First-principles data

With DFT-r2SCAN, we obtain for La2Ni2Al (space group C2/c) a DOS at the Fermi level of 0.70 per eV per atom. With DFT-r2SCAN, we obtain for La2PdPt4As3 (space group P-4m2) a DOS at the Fermi level of 0.50 per eV per atom. Calculations on Ca2Ir2Sn (space group Immm) with DFT-r2SCAN yield a DOS at the Fermi level of 0.43 per eV per atom. Calculations on KV4O10 (space group Cmcm) with r2SCAN+U yield a DOS at the Fermi level of 0.14 per eV per atom. Calculations on Hf3Cu (space group P4/mmm) with DFT-r2SCAN yield a DOS at the Fermi level of 0.69 per eV per atom. Calculations on Y2RhPt (space group P4/mmm) with DFT-r2SCAN yield a DOS at the Fermi level of 0.53 per eV per atom. With DFT-r2SCAN, we obtain for InZr5S8 (space group Cm) a DOS at the Fermi level of 0.51 per eV per atom. Calculations on BaPt4Ge (space group C2/m) with DFT-r2SCAN yield a DOS at the Fermi level of 0.33 per eV per atom. Calculations on BaCaAu2 (space group Amm2) with DFT-r2SCAN yield a DOS at the Fermi level of 0.65 per eV per atom. With DFT-r2SCAN, we obtain for Mg4Ag2Zn (space group R-3m) a DOS at the Fermi level of 0.29 per eV per atom. Calculations on ScZr4In5 (space group P4/mmm) with DFT-r2SCAN yield a DOS at the Fermi level of 0.58 per eV per atom. With DFT-r2SCAN, we obtain for SrPd2InGa (space group P4/nmm) a DOS at the Fermi level of 0.48 per eV per atom. With DFT-r2SCAN, we obtain for Sc3Ni2Ga9 (space group Immm) a DOS at the Fermi level of 0.34 per eV per atom. With DFT-r2SCAN, we obtain for CaIn8 (space group I4/mmm) a DOS at the Fermi level of 0.42 per eV per atom. Calculations on Mg4Cu (space group I4/m) with DFT-r2SCAN yield a DOS at the Fermi level of 0.30 per eV per atom. With DFT-r2SCAN, we obtain for Y4RuAl (space group C2/c) a DOS at the Fermi level of 0.89 per eV per atom. Calculations on SrMg6In4 (space group P-6m2) with DFT-r2SCAN yield a DOS at the Fermi level of 0.30 per eV per atom. Calculations on NiPt4CuGa2 (space group P4/mmm) with DFT-r2SCAN yield a DOS at the Fermi level of 0.45 per eV per atom. Calculations on LaAgGa (space group P-6m2) with DFT-r2SCAN yield a DOS at the Fermi level of 0.43 per eV per atom. Calculations on TaVWMo (space group F-43m) with DFT-r2SCAN yield a DOS at the Fermi level of 0.84 per eV per atom. Calculations on Sc2RhGeSi (space group C2/m) with DFT-r2SCAN yield a DOS at the Fermi level of 0.48 per eV per atom. With DFT-r2SCAN, we obtain for HfCuAgZn (space group F-43m) a DOS at the Fermi level of 0.34 per eV per atom. With DFT-r2SCAN, we obtain for RhPd2PtGa2 (space group Pmc2_1) a DOS at the Fermi level of 0.38 per eV per atom. Calculations on Ca2YGa6 (space group P6/mmm) with DFT-r2SCAN yield a DOS at the Fermi level of 0.32 per eV per atom. Calculations on Fe3CuSb12 (space group R-3) with DFT-r2SCAN yield a DOS at the Fermi level of 0.016 per eV per atom. Calculations on AlTa4S8 (space group F-43m) with DFT-r2SCAN yield a DOS at the Fermi level of 0.43 per eV per atom. With DFT-r2SCAN, we obtain for HfTaFe2 (space group Fm-3m) a DOS at the Fermi level of 0.58 per eV per atom. With DFT-r2SCAN, we obtain for La2Au3Ga5 (space group Ibam) a DOS at the Fermi level of 0.41 per eV per atom. Calculations on SrPd4Bi2 (space group P42/mnm) with DFT-r2SCAN yield a DOS at the Fermi level of 0.41 per eV per atom. With DFT-r2SCAN, we obtain for NbCo (space group Cmcm) a DOS at the Fermi level of 0.41 per eV per atom. With r2SCAN+rVV10, we obtain for Ba3Cu2Sb4 (space group C2/m) a DOS at the Fermi level of 0.43 per eV per atom. Calculations on Sc4IrPd3 (space group P4/mmm) with DFT-r2SCAN yield a DOS at the Fermi level of 0.56 per eV per atom.